DFT results

When CuCrF₆ (R-3, #148) is calculated with r²SCAN+U, the average vibrational frequency of the copper atoms is 263 1/cm, the average vibrational frequency of the chromium atoms is 339 1/cm and the average vibrational frequency of the fluorine atoms is 321 1/cm.
We ran r²SCAN+rVV10 on 0D cesium antimony iodide and found that its average vibrational frequency of the cesium atoms is 36 1/cm, its average vibrational frequency of the antimony atoms is 110 1/cm and its average vibrational frequency of the iodine atoms is 63 1/cm.
When NiSnSbO₆ (C2/c, #15) is calculated with r²SCAN+U, the average vibrational frequency of the nickel atoms is 186 1/cm, the average vibrational frequency of the tin atoms is 198 1/cm, the average vibrational frequency of the antimony atoms is 223 1/cm and the average vibrational frequency of the oxygen atoms is 448 1/cm.
We ran r2SCAN meta-GGA on La2Pd2O5 (P42/m) and found that its average vibrational frequency of the lanthanum atoms is 136 1/cm, its average vibrational frequency of the palladium atoms is 197 1/cm and its average vibrational frequency of the oxygen atoms is 412 1/cm.
We ran r2SCAN meta-GGA on B2 ScCo and found that its average vibrational frequency of the scandium atoms is 219 1/cm and its average vibrational frequency of the cobalt atoms is 168 1/cm.
When RbPO2F2 (Pnma) is calculated with r2SCAN meta-GGA, the average vibrational frequency of the rubidium atoms is 75 1/cm, the average vibrational frequency of the phosphorus atoms is 631 1/cm, the average vibrational frequency of the oxygen atoms is 480 1/cm and the average vibrational frequency of the fluorine atoms is 332 1/cm.
When Bi₂MnTiO₆ (R3, #146) is calculated with r²SCAN+U, the average vibrational frequency of the bismuth atoms is 96 1/cm, the average vibrational frequency of the manganese atoms is 198 1/cm, the average vibrational frequency of the titanium atoms is 312 1/cm and the average vibrational frequency of the oxygen atoms is 374 1/cm.
We ran r2SCAN meta-GGA on Nb2BN (Cmcm) and found that its average vibrational frequency of the niobium atoms is 219 1/cm, its average vibrational frequency of the boron atoms is 584 1/cm and its average vibrational frequency of the nitrogen atoms is 495 1/cm.
We ran r²SCAN+rVV10 on Mo₂TeSeS₂ (P3m1, #156) and found that its phonon band centre is 232 1/cm, its θ_D (from mean phonon frequency) is 446 K, its widest gap in the phonon density of states is 12 1/cm, its zero-point vibrational energy (ZPVE) is 43.2 meV per atom and its constant-volume specific heat capacity at 298 K is 0.288 J/(g K).
When Rb₂MnBr₄ (I4/mmm, #139) is calculated with r²SCAN+U+rVV10, the average vibrational frequency of the rubidium atoms is 61 1/cm, the average vibrational frequency of the manganese atoms is 146 1/cm and the average vibrational frequency of the bromine atoms is 86 1/cm.
When Pt₅AgSi (P4/mmm, #123) is calculated with r2SCAN meta-GGA, the average vibrational frequency of the platinum atoms is 105 1/cm, the average vibrational frequency of the silver atoms is 145 1/cm and the average vibrational frequency of the silicon atoms is 324 1/cm.
When Zr₃Al (Pm-3m, #221) is calculated with r2SCAN meta-GGA, the average vibrational frequency of the zirconium atoms is 144 1/cm and the average vibrational frequency of the aluminum atoms is 245 1/cm.
We ran r2SCAN meta-GGA on Pd₅B₂ (C2/c, #15) and found that its average vibrational frequency of the palladium atoms is 144 1/cm and its average vibrational frequency of the boron atoms is 399 1/cm.
We ran r²SCAN+rVV10 on CsAg₄Cl₇ (Immm, #71) and found that its average vibrational frequency of the cesium atoms is 48 1/cm, its average vibrational frequency of the silver atoms is 94 1/cm and its average vibrational frequency of the chlorine atoms is 142 1/cm.
When CrTeSe4 (C2/m) is calculated with r²SCAN+rVV10, the average vibrational frequency of the chromium atoms is 220 1/cm, the average vibrational frequency of the tellurium atoms is 125 1/cm and the average vibrational frequency of the selenium atoms is 137 1/cm.
When LiNi₂P₃O₁₀ (P2₁/m, #11) is calculated with r²SCAN+U, the average vibrational frequency of the lithium atoms is 314 1/cm, the average vibrational frequency of the nickel atoms is 212 1/cm, the average vibrational frequency of the phosphorus atoms is 646 1/cm and the average vibrational frequency of the oxygen atoms is 537 1/cm.